Simulation summary

r2SCAN meta-GGA predicts that Rb3Au7 (Cmmm) has a formation energy per atom of -0.31 eV/atom.

PBE+D3 predicts that anglesite (O4PbS) (remark: D3 may have made this false) has a formation energy per atom of -1.51 eV/atom. As measured, it has a formation enthalpy of -219.9 kcal/mol (BaSO4 type, 298 K).

r2SCAN+rVV10 gives monoclinic I6In3KNa2 (C2/m) a formation energy per atom of -0.98 eV/atom.

r2SCAN meta-GGA gives cubic AgInIrMg (F-43m) a formation energy per atom of -0.23 eV/atom.

r2SCAN+rVV10 gives tetragonal BiS5Sn4 (I4) a formation energy per atom of -0.36 eV/atom.

r2SCAN meta-GGA gives a random alloy of Ir0.254Ag0.746 (Fm-3m) a formation energy per atom of 0.26 eV/atom.

r2SCAN meta-GGA gives Na4Pt3O8 (R-3m) a formation energy per atom of -1.15 eV/atom.

BLYP predicts that tetragonal Cd2RuSc2 (I4/mmm) (remark: doubtful: it relaxed to a cell whose proportions differ from the given one's by over 8%) has a formation energy per atom of -0.46 eV/atom.